Computed values

GaN/InAlN (25% In), (0001) orientation, at the in-plane lattice constant of ZnO / HSE06 + SOC / theoretical Eg(first layer) 3.04 eV / theoretical Eg(second layer) 3.56 eV